DFT results

Q: What does r2SCAN give for tetragonal BaNiAuSn2 [P4/nmm]?
A: The shear modulus is 28.6 GPa, the Young's modulus is 75.8 GPa, the Poisson ratio is 0.32, the density is 8.77 g/cm³, the hydrostatic bulk modulus is 71.4 GPa and the universal anisotropy index is 0.24.

Q: What does r2SCAN give for orthorhombic Sc3Ag [Immm]?
A: The shear modulus is 37.8 GPa, the Young's modulus is 95.1 GPa, the Poisson ratio is 0.26, the density is 4.53 g/cm³, the hydrostatic bulk modulus is 65.4 GPa and the universal anisotropy index is 0.54.

Task: estimate the r2SCAN result for Rh7Bi [Fm-3m].
Answer: shear modulus 113 GPa, Young's modulus 293 GPa, Poisson ratio 0.29, density 13 g/cm³, hydrostatic bulk modulus 237 GPa and universal anisotropy index 0.41

Q: What does r2SCAN give for monoclinic Ta3NbW [C2/m]?
A: The shear modulus is 63 GPa and the Young's modulus is 173 GPa.